Calculated properties

Task: estimate the r²SCAN result for Mg2GeS4 (space group Fd-3m, cubic).
Answer: unit cell volume (56 atoms) 1090 Å³

Task: estimate the PET-OMAD-S+D3(BJ) (machine-learned potential) result for cadmium diarsenide (space group P43212, tetragonal).
Answer: conventional cell volume 625.0 Å³ and number of formula units Z 8

Q: What does r²SCAN give for ScRu6As4 (space group P-6m2, hexagonal)?
A: The cell volume V is 165.3 Å³ and the number of atoms in the cell is 11.

Task: estimate the HSE06 result for BaIrSiO6 (space group P312).
Answer: unit cell volume (9 atoms) 123.7 Å³

Task: estimate the optB88-vdW result for V3Ru (space group Immm, orthorhombic).
Answer: unit cell volume 107.1 Å³ and number of formula units Z 2

Q: What does r²SCAN give for β-tellurium trioxide?
A: The unit cell volume (hexagonal axes, Z = 6) is 276.9 Å³.

Q: What does PBEsol give for PdPt3 (space group Pm-3m, cubic)?
A: The volume of the conventional unit cell is 59.70 Å³ and the number of atoms in the cell is 4.

Task: estimate the PBEsol result for BaIrPdIn2 (space group P4/nmm, tetragonal).
Answer: volume of the conventional unit cell 234.6 Å³ and number of atoms in the cell 10

Task: estimate the PBE result for Pb2TiSnO6 (space group Pmm2, orthorhombic).
Answer: unit cell volume (10 atoms) 138.1 Å³ and volume per atom 13.81 Å³

Q: What does r²SCAN give for palmierite-type potassium strontium sulfate?
A: The volume of the unit cell (hexagonal axes) is 537.0 Å³, the number of formula units Z is 3 and the volume per atom is 13.77 Å³.

Task: estimate the r²SCAN result for K2SrCu2Ge2Se6 (space group C2, monoclinic).
Answer: unit-cell volume (26 atoms) 737.6 Å³

Q: What does PET-MAD-S 1.6 (machine-learned potential) give for vanadium(V) oxide (space group Pbam, orthorhombic)?
A: The unit cell volume (Z = 2) is 194.6 Å³.

Task: estimate the PET-MAD-S 1.6 (machine-learned potential) result for RaWF6 (space group R-3m, rhombohedral).
Answer: conventional cell volume (hexagonal axes, Z = 3) 377.4 Å³ and volume per atom 15.73 Å³

Task: estimate the r²SCAN result for zirconium diselenide (space group P4/nmm, tetragonal).
Answer: volume of the conventional unit cell (6 atoms) 130.8 Å³

Task: estimate the r²SCAN result for Au2AgZn (space group P4/mmm, tetragonal).
Answer: conventional cell volume 66.02 Å³ and number of atoms in the cell 4

Q: What does HSE06 give for CoPt5 (space group P4/mmm, tetragonal)?
A: The cell volume V is 89.05 Å³ and the number of atoms in the cell is 6.

Task: estimate the PBEsol result for Y2Ru3Cu (space group R-3m, rhombohedral).
Answer: volume of the unit cell (hexagonal axes, 18 atoms) 303.6 Å³

Q: What does HSE06 give for Ga6PAs4Sb (space group P3m1, trigonal)?
A: The cell volume is 281.4 Å³ and the number of atoms in the cell is 12.

Q: What does r²SCAN give for WGeSi (space group P-62m, hexagonal)?
A: The unit-cell volume (9 atoms) is 137.0 Å³.

Task: estimate the r²SCAN result for ZnTi(BO3)2 (space group R-3, rhombohedral).
Answer: cell volume (hexagonal axes) 273.3 Å³ and number of atoms in the cell 30

Q: What does revPBE give for RuNi4Si10 (space group R-3m, rhombohedral)?
A: The unit-cell volume (hexagonal axes) is 632.8 Å³, the number of atoms in the cell is 45 and the volume per atom is 14.06 Å³.

Q: What does r²SCAN+rVV10 give for Bi3Se3S (space group P21/m, monoclinic)?
A: The unit cell volume is 397.3 Å³, the number of formula units Z is 2 and the volume per atom is 28.38 Å³.

Q: What does r²SCAN give for MnIrGa (space group P63/mmc, hexagonal)?
A: The cell volume V (6 atoms) is 87.24 Å³.

Q: What does r²SCAN give for NaTl (space group Cmcm)?
A: The volume of the conventional unit cell is 470.9 Å³ and the number of atoms in the cell is 16.

Q: What does HISS give for ScMnPb (space group P4/nmm)?
A: The unit cell volume is 135.0 Å³ and the number of atoms in the cell is 6.

Q: What does PBEsol give for Mg5ZnO6 (space group P31m, trigonal)?
A: The unit-cell volume (12 atoms) is 142.3 Å³ and the volume per atom is 11.86 Å³.

Task: estimate the MACE-MPA-0 (machine-learned potential) result for Ti2VAlC2 (space group P3m1, trigonal).
Answer: conventional cell volume (Z = 2) 145.2 Å³

Task: estimate the r²SCAN result for Na8SF6 (space group R-3, rhombohedral).
Answer: volume of the conventional unit cell (hexagonal axes) 697.9 Å³ and number of formula units Z 3

Task: estimate the PBEsol result for In5AlN6 (space group P-4m2, tetragonal).
Answer: conventional cell volume (12 atoms) 174.4 Å³

Task: estimate the PBEsol result for Hf4AuZn (space group Cmmm, orthorhombic).
Answer: cell volume 234.0 Å³ and number of formula units Z 2

Q: What does PBEsol give for VRuFe2 (space group P4/mmm, tetragonal)?
A: The cell volume V (4 atoms) is 46.70 Å³.

Task: estimate the r²SCAN result for HfPd3In2 (space group P4/mmm, tetragonal).
Answer: cell volume V 107.2 Å³, number of formula units Z 1 and volume per atom 17.86 Å³